Calculated properties

| Compound | Symmetry | Theory | Volume-normalized absorption cross section of a small nanosphere in water (400–700 nm) [μm²/μm³] | Volume-normalized absorption cross section of a small nanosphere in water (700–1350 nm) [μm²/μm³] |
|---|---|---|---|---|
| Mg7Zr | P-6m2 | r²SCAN | 15 | 4.0 |
| La-In-Ga compound La4InGa3 | R-3m | r²SCAN | 16 | 3.4 |
| Ba-Zn-In-Sn compound BaZnIn2Sn | I4mm | r²SCAN | 11 | 4.8 |
| Ba-Mg-Au compound BaMg4Au4 | P4_2/nmc | r²SCAN | 26 | 4.1 |
| Zr-Ta-Ru compound ZrTa2Ru | Immm | r²SCAN | 9.6 | 3.5 |
| Nb-Pt-Al compound Nb6PtAl | Pm-3 | r²SCAN | 11 | 2.8 |
| Nb-W-Mo compound Nb3W2Mo3 | Immm | r²SCAN | 10 | 3.8 |
| V-Au-Al compound V6AuAl | Pm-3 | r²SCAN | 11 | 3.5 |
| Sc5Ir2Ga5 | Immm | r²SCAN | 14 | 4.8 |
| Hf-V-Co compound HfVCo4 | F-43m | r²SCAN | 13 | 3.5 |
| ZrCuSi2 (zirconium copper silicide) | I4/mmm | r²SCAN | 12 | 4.6 |
| Ba4Pd2O (barium palladium oxide) | I4/mmm | r²SCAN | 23 | 14 |